Simulation summary

According to DFT (r2SCAN), MgBa2SO6 [Fm-3m] has a unit cell volume of 476.6 Å³ and a number of atoms in the cell of 40.
At the AM05 level, Rb2SI4 [I4/mmm] shows a unit cell volume of 670.1 Å³, a number of formula units Z of 2 and a volume per atom of 47.86 Å³.
At the hybrid DFT (HSE06) level, cubic lead magnesium tungstate shows a unit cell volume of 505.2 Å³, a number of atoms in the cell of 40 and a volume per atom of 12.63 Å³.
At the DFT (r2SCAN) level, Ni4SrBaGe2 [P-6m2] shows a unit cell volume (8 atoms) of 158.2 Å³.
At the DFT (r2SCAN) level, Ni7PtSi8 [P-1] shows a unit cell volume (Z = 2) of 394.9 Å³ and a volume per atom of 12.34 Å³.
At the DFT (r2SCAN) level, A15 BiNb3 shows a unit cell volume of 153.4 Å³, a number of formula units Z of 2 and a volume per atom of 19.17 Å³.
At the DFT (r2SCAN) level, FeInMgCl6 [P312] shows a unit cell volume (9 atoms) of 214.8 Å³.
According to r²SCAN+D3(BJ), TiCl2 (titanium dichloride) [Cm] has a unit cell volume (6 atoms) of 113.3 Å³ and a volume per atom of 18.88 Å³.
According to r²SCAN+rVV10, ClO2F (chloryl fluoride) [Cm] has a unit cell volume of 126.9 Å³ and a number of formula units Z of 2.
According to SevenNet-0 (machine-learned potential), GaCr3 [Pm-3n] has a unit cell volume of 96.79 Å³, a number of formula units Z of 2 and a volume per atom of 12.10 Å³.
At the DFT (r2SCAN) level, ULiSiO5 [Aem2] shows a unit cell volume of 416.0 Å³ and a number of atoms in the cell of 32.
According to r²SCAN+rVV10, ZnCuAgGeTe4 [I-4] has a unit cell volume of 453.8 Å³ and a number of atoms in the cell of 16.
At the MACE-MPA-0 (machine-learned potential) level, ordered Si0.5Ge0.5 [Cm] shows a unit cell volume (12 atoms) of 260.9 Å³.
At the MACE-MPA-0 (machine-learned potential) level, TaSrSb2 [R-3m] shows a unit cell volume (hexagonal axes) of 337.1 Å³ and a number of atoms in the cell of 12.
At the PET-OMat-S (machine-learned potential) level, Zn4Sn3SeTe6 [C2/m] shows a unit cell volume of 776.7 Å³ and a number of formula units Z of 2.
At the HSE06+D3 level, PbPdO3 [R-3] shows a unit cell volume (hexagonal axes) of 447.9 Å³ and a number of formula units Z of 6.
According to WC, YLuN2 [P4/mmm] has a unit cell volume of 55.08 Å³ and a number of formula units Z of 1.
At the DFT (r2SCAN) level, PtPd9Ni2 [P4/mmm] shows a unit cell volume (12 atoms) of 173.2 Å³.
At the PET-OMat-S (machine-learned potential) level, monoclinic indium germanate shows a unit cell volume (22 atoms) of 296.7 Å³.
At the r²SCAN+D3(BJ)-ATM level, Zr2AsN [P4/mmm] shows a unit cell volume of 65.38 Å³ and a number of atoms in the cell of 4.
At the DFT (r2SCAN) level, CuIrB [Fdd2] shows a unit cell volume (48 atoms) of 561.1 Å³.
At the r²SCAN+D3(BJ) level, SiSSe [C2/m] shows a unit cell volume (Z = 4) of 313.8 Å³ and a volume per atom of 26.15 Å³.
At the DFT (r2SCAN) level, Zr3SrBa2O9 [Cmmm] shows a unit cell volume of 440.0 Å³ and a number of formula units Z of 2.
At the DFT (LDA) level, Cu3CdS4 [P4mm] shows a unit cell volume (8 atoms) of 146.1 Å³.